DFT results

ScSiTe3 (#162)
functional: r2SCAN+rVV10 and r2SCAN
strongest infrared line wavenumber: 183 cm^-1
maximum IR mode intensity: 853 km/mol
summed IR intensity ΣI_IR: 1391 km/mol
wavenumber of the highest-lying longitudinal polar phonon: 369 cm^-1

Na2LiAlP2 (#64)
functional: DFT-r2SCAN
strongest infrared line wavenumber: 339 cm^-1
maximum IR mode intensity: 683 km/mol
summed IR intensity ΣI_IR: 2269 km/mol
wavenumber of the highest-lying longitudinal polar phonon: 469 cm^-1

Cs3AlO3 (#14)
functional: DFT-r2SCAN
strongest infrared line wavenumber: 735 cm^-1
maximum IR mode intensity: 656 km/mol
summed IR intensity ΣI_IR: 3032 km/mol
wavenumber of the highest-lying longitudinal polar phonon: 781 cm^-1

AuSiAs (#5)
functional: DFT-r2SCAN
strongest infrared line wavenumber: 367 cm^-1
maximum IR mode intensity: 114 km/mol
summed IR intensity ΣI_IR: 330 km/mol
wavenumber of the highest-lying longitudinal polar phonon: 434 cm^-1

orthorhombic SmVO3
functional: r2SCAN+U and HSE06
strongest infrared line wavenumber: 422 cm^-1
maximum IR mode intensity: 568 km/mol
summed IR intensity ΣI_IR: 5114 km/mol
wavenumber of the highest-lying longitudinal polar phonon: 716 cm^-1

Ca2HfZrO6 (#14)
functional: DFT-r2SCAN
strongest infrared line wavenumber: 267 cm^-1
maximum IR mode intensity: 1320 km/mol
summed IR intensity ΣI_IR: 11664 km/mol
wavenumber of the highest-lying longitudinal polar phonon: 723 cm^-1

Li5AlS4 (#11)
functional: DFT-r2SCAN
strongest infrared line wavenumber: 398 cm^-1
maximum IR mode intensity: 737 km/mol
summed IR intensity ΣI_IR: 4481 km/mol
wavenumber of the highest-lying longitudinal polar phonon: 518 cm^-1

CaHfO3 (#99)
functional: DFT-r2SCAN
strongest infrared line wavenumber: 617 cm^-1
maximum IR mode intensity: 1612 km/mol
summed IR intensity ΣI_IR: 5251 km/mol
wavenumber of the highest-lying longitudinal polar phonon: 778 cm^-1

Sn2Sb2Te5 (#164)
functional: r2SCAN+rVV10 and r2SCAN
strongest infrared line wavenumber: 36 cm^-1
maximum IR mode intensity: 8475 km/mol
summed IR intensity ΣI_IR: 10472 km/mol
wavenumber of the highest-lying longitudinal polar phonon: 161 cm^-1

SrRuF6 (#2)
functional: r2SCAN and HSE06
strongest infrared line wavenumber: 589 cm^-1
maximum IR mode intensity: 592 km/mol
summed IR intensity ΣI_IR: 2175 km/mol
wavenumber of the highest-lying longitudinal polar phonon: 684 cm^-1

MgGa2TiO6 (R3)
functional: DFT-r2SCAN
strongest infrared line wavenumber: 474 cm^-1
maximum IR mode intensity: 2239 km/mol
summed IR intensity ΣI_IR: 9624 km/mol
wavenumber of the highest-lying longitudinal polar phonon: 763 cm^-1

Be2SnGeP4 (#82)
functional: DFT-r2SCAN
strongest infrared line wavenumber: 555 cm^-1
maximum IR mode intensity: 815 km/mol
summed IR intensity ΣI_IR: 2278 km/mol
wavenumber of the highest-lying longitudinal polar phonon: 609 cm^-1

CsUF6 (R-3)
functional: r2SCAN+U and HSE06
strongest infrared line wavenumber: 493 cm^-1
maximum IR mode intensity: 931 km/mol
summed IR intensity ΣI_IR: 1679 km/mol
wavenumber of the highest-lying longitudinal polar phonon: 568 cm^-1

ZrS2 (#166)
functional: r2SCAN+rVV10 and r2SCAN
strongest infrared line wavenumber: 161 cm^-1
maximum IR mode intensity: 2397 km/mol
summed IR intensity ΣI_IR: 2498 km/mol
wavenumber of the highest-lying longitudinal polar phonon: 349 cm^-1

tavorite-type Fe(SO4)F (#15)
functional: r2SCAN+U and HSE06
strongest infrared line wavenumber: 1104 cm^-1
maximum IR mode intensity: 1905 km/mol
summed IR intensity ΣI_IR: 6760 km/mol
wavenumber of the highest-lying longitudinal polar phonon: 1266 cm^-1

MnFe3O5 (#63)
functional: r2SCAN+U and HSE06
strongest infrared line wavenumber: 299 cm^-1
maximum IR mode intensity: 1780 km/mol
summed IR intensity ΣI_IR: 7886 km/mol
wavenumber of the highest-lying longitudinal polar phonon: 647 cm^-1

KErP2S7 (#14)
functional: DFT-r2SCAN
strongest infrared line wavenumber: 469 cm^-1
maximum IR mode intensity: 442 km/mol
summed IR intensity ΣI_IR: 3102 km/mol
wavenumber of the highest-lying longitudinal polar phonon: 641 cm^-1

BaMn2(PO4)2 (#148)
functional: r2SCAN+U and HSE06
strongest infrared line wavenumber: 938 cm^-1
maximum IR mode intensity: 3894 km/mol
summed IR intensity ΣI_IR: 8522 km/mol
wavenumber of the highest-lying longitudinal polar phonon: 1175 cm^-1

Na2ZnBr4 (#62)
functional: r2SCAN+rVV10 and r2SCAN
strongest infrared line wavenumber: 145 cm^-1
maximum IR mode intensity: 99.6 km/mol
summed IR intensity ΣI_IR: 652 km/mol
wavenumber of the highest-lying longitudinal polar phonon: 249 cm^-1

HoMnO3 (#62)
functional: r2SCAN+U and HSE06
strongest infrared line wavenumber: 374 cm^-1
maximum IR mode intensity: 654 km/mol
summed IR intensity ΣI_IR: 4092 km/mol
wavenumber of the highest-lying longitudinal polar phonon: 705 cm^-1

Cs2AgI3 (#62)
functional: r2SCAN+rVV10 and r2SCAN
strongest infrared line wavenumber: 69 cm^-1
maximum IR mode intensity: 41.5 km/mol
summed IR intensity ΣI_IR: 206 km/mol
wavenumber of the highest-lying longitudinal polar phonon: 120 cm^-1

K2PdP2 (Cmcm)
functional: r2SCAN+rVV10 and r2SCAN
strongest infrared line wavenumber: 454 cm^-1
maximum IR mode intensity: 186 km/mol
summed IR intensity ΣI_IR: 654 km/mol
wavenumber of the highest-lying longitudinal polar phonon: 468 cm^-1

CuBeGaSe3 (#8)
functional: DFT-r2SCAN
strongest infrared line wavenumber: 410 cm^-1
maximum IR mode intensity: 422 km/mol
summed IR intensity ΣI_IR: 1693 km/mol
wavenumber of the highest-lying longitudinal polar phonon: 532 cm^-1

Bi2Pd(SeO3)4 (#14)
functional: DFT-r2SCAN
strongest infrared line wavenumber: 616 cm^-1
maximum IR mode intensity: 2384 km/mol
summed IR intensity ΣI_IR: 13564 km/mol
wavenumber of the highest-lying longitudinal polar phonon: 834 cm^-1